Computed values

BaAl<sub>2</sub>V<sub>2</sub>O<sub>8</sub> in P-3 by DFT (r2SCAN) -> unit cell volume 208.8 Å³, number of formula units Z 1
Sc4IrCoNi2 in R-3m by MACE-MPA-0 (machine-learned potential) -> unit cell volume (hexagonal axes) 384.9 Å³, number of atoms in the cell 24, volume per atom 16.04 Å³
MgAg<sub>2</sub>SnTe<sub>4</sub> in Fmm2 by hybrid DFT (HSE06) -> unit cell volume (32 atoms) 1079 Å³
Ag2ZnSnS4 in I-42m by DFT (r2SCAN) -> unit cell volume 366.7 Å³, number of atoms in the cell 16, volume per atom 22.92 Å³
Ba<sub>16</sub>Hf<sub>15</sub>TeO<sub>48</sub> in R3m by DFT (r2SCAN) -> cell volume V (hexagonal axes) 3521 Å³, number of atoms in the cell 240
IrNiCu2Ag3 in Cm by hybrid DFT (HSE06) -> unit cell volume 202.2 Å³, number of formula units Z 2, volume per atom 14.44 Å³
Y<sub>7</sub>PtS<sub>5</sub> in Cmcm by DFT (r2SCAN) -> cell volume 1172 Å³, number of atoms in the cell 52
BeCd<sub>2</sub>S<sub>2</sub>Se in Imm2 by PET-MAD-S 1.6 (machine-learned potential) -> unit cell volume 266.9 Å³, number of atoms in the cell 12
InGa<sub>2</sub>AlSb<sub>4</sub> in C2/m by MACE-MPA-0 (machine-learned potential) -> unit-cell volume 404.9 Å³, number of formula units Z 2, volume per atom 25.31 Å³
RbTlSn2Br6 in C2/c by r²SCAN+rVV10 -> cell volume V (Z = 4) 1453 Å³
TiNb<sub>11</sub> in Cmmm by HISS -> volume of the conventional unit cell (24 atoms) 428.1 Å³
MgHgS<sub>2</sub> in P-4m2 by DFT (r2SCAN) -> conventional cell volume (4 atoms) 97.00 Å³
MgZnSe<sub>2</sub> in P3m1 by LAK -> volume of the conventional unit cell 100.7 Å³, number of atoms in the cell 4, volume per atom 25.19 Å³
EuEr2S4 in Pnma by PBE+U -> conventional cell volume (28 atoms) 674.0 Å³
CsLiTlBi in R3m by DFT (r2SCAN) -> cell volume V (hexagonal axes, Z = 3) 454.0 Å³
BaHgSe<sub>2</sub> in Pbcm by r²SCAN+rVV10 -> unit cell volume (Z = 4) 487.8 Å³
Rb<sub>2</sub>PtC<sub>2</sub> in P-3m1 by DFT (PBE) -> volume of the unit cell (5 atoms) 136.0 Å³
ZrSi<sub>3</sub>C<sub>4</sub> in R3m by RPBE -> cell volume V (hexagonal axes) 291.6 Å³, number of atoms in the cell 24
NbMo<sub>4</sub> in Fmmm by HSE12s -> volume of the conventional unit cell 315.7 Å³, number of atoms in the cell 20
Fe2Co4Zn2C in I4/mmm by DFT (r2SCAN) -> volume of the conventional unit cell 198.2 Å³, number of atoms in the cell 18
nickeline (NiAs) in P6<sub>3</sub>/mmc by DFT (PBEsol) -> cell volume 55.44 Å³, number of atoms in the cell 4, volume per atom 13.86 Å³
SrAgTeF in P4/nmm by PET-MAD-S 1.6+D3(BJ) (machine-learned potential) -> unit cell volume (8 atoms) 178.7 Å³, volume per atom 22.33 Å³
BaCa<sub>2</sub>PSb in P4mm by DFT (r2SCAN) -> conventional cell volume 192.1 Å³, number of atoms in the cell 5
Sn<sub>3</sub>SiO<sub>8</sub> in R-3 by vdW-DF-cx -> unit cell volume (hexagonal axes, 36 atoms) 376.7 Å³, volume per atom 10.46 Å³
CH<sub>3</sub>F<sub>2</sub>NOS in P-1 by rVV10 -> volume of the conventional unit cell (Z = 2) 200.5 Å³
RuCu<sub>2</sub>Al in Fm-3m by DFT (LDA) -> unit-cell volume 194.9 Å³, number of atoms in the cell 16, volume per atom 12.18 Å³
Pb<sub>3</sub>TiO<sub>5</sub> in P2<sub>1</sub> by r²SCANh -> unit-cell volume 324.4 Å³, number of atoms in the cell 18
TlCuTiS<sub>3</sub> in Cmcm by r²SCAN+rVV10 -> unit cell volume (24 atoms) 469.7 Å³
RbTl2GeS3 in C2/m by r²SCAN+rVV10 -> unit cell volume (28 atoms) 803.9 Å³
TiInSb in P4/nmm by OFR2 -> volume of the conventional unit cell 128.2 Å³, number of atoms in the cell 6, volume per atom 21.36 Å³
In3GaP3Bi in Cm by r²SCAN+D3(BJ)-ATM+SOC -> unit-cell volume (Z = 2) 426.2 Å³, volume per atom 26.64 Å³
SrZnCu<sub>2</sub>As<sub>2</sub> in P-3m1 by DFT (r2SCAN) -> unit-cell volume 109.7 Å³, number of atoms in the cell 6